Computed values

According to GGA-PBEsol, Ca2TiNbO6 (P4/mmm) has a cell volume (10 atoms) of 120.0 Å³.

According to PET-OMAD-S (machine-learned potential), cubic perovskite caesium lead iodide has a cell volume of 243.3 Å³ and a number of formula units Z of 1.

At the r²SCAN level, La3Pd7Ge4 (Immm) shows a cell volume (28 atoms) of 544.6 Å³ and a volume per atom of 19.45 Å³.

According to AM05, AgAlSiSe4 (I-4) has a cell volume of 339.8 Å³ and a number of atoms in the cell of 14.

According to GGA-PBEsol, Zr3CN2 (I4/mmm) has a cell volume (12 atoms) of 145.3 Å³.

According to r2SCAN+rVV10, Mg2WSe4 (C2/m) has a cell volume of 614.6 Å³, a number of formula units Z of 4 and a volume per atom of 21.95 Å³.

According to GGA-PBEsol, B2 WMo (Pm-3m) has a cell volume of 31.00 Å³ and a number of formula units Z of 1.

According to r²SCAN, V5Mn4Cu (P4/mmm) has a cell volume of 118.5 Å³, a number of atoms in the cell of 10 and a volume per atom of 11.85 Å³.

According to LDA, GaIn2As2Sb (P3m1) has a cell volume (6 atoms) of 166.0 Å³.

According to r²SCAN, Y4BiTe3 (Pm-3m) has a cell volume of 238.6 Å³ and a number of atoms in the cell of 8.

At the r²SCAN level, SrAg10Al2 (P4/nmm) shows a cell volume of 485.7 Å³ and a number of formula units Z of 2.

At the GGA-PBEsol level, Co3NiTe4O4 (I4mm) shows a cell volume of 415.7 Å³ and a number of atoms in the cell of 24.